First-principles data

Formula & Space group & Theory & Result \\
\hline
Au2Mg4Ge & R-3m & r²SCAN & shortest Mg–Au distance 2.72 Å; shortest Mg–Ge distance 2.82 Å \\
AlZrY2N & P4/mmm & r²SCAN & shortest Zr–N distance 2.24 Å; shortest Y–N distance 2.38 Å; shortest Y–Al distance 3.26 Å \\
AuSr4Ba & C2/c & r²SCAN & shortest Sr–Au distance 3.11 Å; shortest Ba–Sr distance 4.38 Å \\
UMnAgSe4 & Imma & r²SCAN & shortest Ag–Se distance 2.59 Å; shortest Mn–Se distance 2.61 Å; shortest U–Se distance 2.76 Å \\
Pd2Sr2Ge3 & Cmcm & r²SCAN & distance between nearest germanium atoms 2.48 Å; shortest Pd–Ge distance 2.61 Å; shortest Sr–Ge distance 3.11 Å \\
Ca2KBr5 & Immm & r2SCAN+rVV10 & shortest Ca–Br distance 2.83 Å; shortest K–Br distance 3.64 Å \\
Au3SrBa4 & Cc & r²SCAN & shortest Sr–Au distance 3.16 Å; shortest Ba–Au distance 3.24 Å \\
Ir2VTa5 & P-4m2 & r²SCAN & shortest Ta–V distance 2.52 Å; distance between nearest tantalum atoms 2.55 Å; shortest Ta–Ir distance 2.81 Å \\
CrK3Rb3I8 & C2/m & r2SCAN+U+rVV10 & shortest Cr–I distance 2.82 Å; shortest K–I distance 3.46 Å; shortest Rb–I distance 3.58 Å \\
C2H8NO3P & P2_12_12_1 & r2SCAN+rVV10 & shortest H–O distance 1.00 Å; shortest H–N distance 1.04 Å; shortest C–H distance 1.09 Å; shortest P–O distance 1.51 Å \\
ScLa2K3Se6 & C2/m & r2SCAN+rVV10 & shortest Sc–Se distance 2.78 Å; shortest La–Se distance 3.00 Å; shortest K–Se distance 3.24 Å \\
AlAu2CaSi & I-4m2 & r²SCAN & shortest Au–Al distance 2.53 Å; shortest Au–Si distance 2.53 Å; shortest Ca–Au distance 3.26 Å \\
V2Pd5Au & Pbam & r²SCAN & shortest V–Pd distance 2.70 Å; shortest Pd–Au distance 2.76 Å \\
Co & Im-3m & r²SCAN & distance between nearest cobalt atoms 2.42 Å \\
MoFeCa2O6 & C2/m & r2SCAN+U & shortest Fe–O distance 2.06 Å \\
CuNiY2 & P2_1/m & r²SCAN & shortest Ni–Cu distance 2.61 Å; shortest Y–Cu distance 2.82 Å; shortest Y–Ni distance 2.82 Å \\
CaCo2As2 & I4/mmm & r²SCAN & shortest Co–As distance 2.31 Å; shortest Ca–As distance 3.15 Å \\
KRbTeSe4 & Cm & r2SCAN+rVV10 & distance between nearest selenium atoms 2.38 Å; shortest Te–Se distance 2.83 Å; shortest K–Se distance 3.40 Å; shortest Rb–Se distance 3.41 Å \\
CoHfLa2 & Pnma & r²SCAN & shortest Hf–Co distance 2.42 Å; shortest La–Co distance 2.88 Å \\
TlRu2Th2 & Cmmm & r²SCAN & shortest Ru–Tl distance 2.78 Å; shortest Th–Ru distance 2.79 Å \\
Ga2Fe3 & R-3m & r²SCAN & distance between nearest iron atoms 2.48 Å; shortest Fe–Ga distance 2.50 Å \\
Ni2EuSiP & I4mm & r²SCAN & shortest Ni–P distance 2.29 Å; shortest Ni–Si distance 2.30 Å; shortest Eu–P distance 3.05 Å \\
Cu2YbCa2O4Cl2 & I4/mmm & r2SCAN+U & shortest Cu–O distance 1.95 Å; shortest Yb–O distance 2.46 Å; shortest Ca–O distance 2.52 Å; shortest Cu–Cl distance 2.79 Å \\
Nd2As4O9 & P-1 & r²SCAN & shortest As–O distance 1.72 Å; shortest Nd–O distance 2.38 Å \\